First-principles data

Cu2HgGeTe2S2 (Fmm2)
functional: r2SCAN + spin-orbit coupling
remark: The undoped crystal's own electrons and holes change the coefficient by 10 μV/K or more up to 10²⁰ per cm³ at 300 K, up to 10²⁰ at 600 K and up to 10²¹ at 900 K, and the second set's often at heavier doping and lower temperature too. Those values, of which some even have their sign reversed, hang on the overlap, and on giving electrons and holes the same relaxation time. r2SCAN can close a real gap. HSE06 gives these bands a gap of 0.40 eV
undoped Seebeck coefficient with scattering by density of states (300 K): -90 μV/K
undoped Seebeck coefficient with scattering by density of states (600 K): -80 μV/K
undoped Seebeck coefficient with scattering by density of states (900 K): -71 μV/K

HfTaCu2Ge4 (P4mm)
functional: DFT (r2SCAN)
formation energy: -0.30 eV/atom

Ca2PdGa7 (P-4m2), (110) surface
functional: DFT (r2SCAN)
surface energy: 0.89 J/m2

DyMoO4Cl (C2/m), Pm at the Dy position, in the growth that favours it most
functional: r2SCAN with HSE06 band edges
formation energy with Fermi level in mid gap: -0.02 eV

MnV2S6 (C2/m)
functional: r2SCAN+rVV10
elastic constant (C44): 35.9 GPa
elastic constant (C55): 35.1 GPa
elastic constant (C66): 27.7 GPa
elastic constant (C15): 17.6 GPa
elastic constant (C25): 8.9 GPa
elastic constant (C35): 30.1 GPa

Sr2MgAlIn2 (Cm)
functional: PET-OMAD-S (machine-learned potential)
lowest optical phonon at the zone centre (negative if imaginary): 50.00 cm⁻¹

NiRh2Zn3 (P4/mmm)
functional: DFT-PBEsol
density of states within about 0.2 eV of the Fermi level: 0.496 states/eV per atom
shear modulus (Hill average): 78.68 GPa
Young's modulus (Hill average): 207.4 GPa
elastic constant C11: 244.3 GPa
elastic constant C12: 163.4 GPa
elastic constant C13: 159.5 GPa

Y2Co2Te (P63/mmc)
functional: DFT (r2SCAN)
elastic constant (C11): 135 GPa
elastic constant (C12): 55.4 GPa
elastic constant (C13): 53.4 GPa
elastic constant (C33): 152 GPa
elastic constant (C44): 44.6 GPa

Hf3TiNbN5 (Cm)
functional: DFT-PBEsol
bulk modulus: 287 GPa

Ge6SiC (P3m1), -1.5% biaxial strain in the (0001) plane
functional: GFN1-xTB (tight binding)
lowest optical phonon at the zone centre (negative if imaginary): 44.01 cm⁻¹

MgCu (R-3m)
functional: DFT (r2SCAN)
formation energy: -0.06 eV/atom

Ca5Ir3O12 (P-62m)
functional: DFT (r2SCAN)
states at the Fermi level per eV per atom of its element (Ca 3d): 0.020
states at the Fermi level per eV per atom of its element (Ir 5d): 0.58
states at the Fermi level per eV per atom of its element (O 2p): 0.090

Ce4IrBr5 (C2/m)
functional: r2SCAN+U
net magnetic moment: 0.60 μB/atom

Sn2IrO6 (P42/mnm), temperature: 300
functional: DFT (r2SCAN)
remark: without scattering by spins
lattice thermal conductivity in its best direction at 300 K by the Boltzmann equation in r2SCAN: 42.50 W/(m K)
mean lattice thermal conductivity with one isotope of each element at 300 K by the Boltzmann equation in r2SCAN: 35.88 W/(m K)
lattice thermal conductivity along a at 300 K by the Boltzmann equation in r2SCAN: 30.34 W/(m K)
lattice thermal conductivity along b at 300 K by the Boltzmann equation in r2SCAN: 30.34 W/(m K)
lattice thermal conductivity along c at 300 K by the Boltzmann equation in r2SCAN: 42.50 W/(m K)

WNi3 (P63/mmc), +1.2% biaxial strain in the (11-20) plane
functional: DFT (r2SCAN)
reflectance at 589 nm: 65.09 %
refractive index at 589 nm: 5.079
extinction coefficient at 589 nm: 4.609
refractive index at 193 nm: 1.133
extinction coefficient at 193 nm: 2.241

monoclinic HfO2 (P21/c), complex of Y at the Hf position and a H interstitial defect
functional: PBE0
transition level above valence band (+1/0): 0.65 eV
transition level above valence band (0/-2): 4.68 eV